1. tetragonal In8Cu7AgS16 in I-4, #82: HSE06 hybrid DFT magnetic moment 0.00 μB/formula unit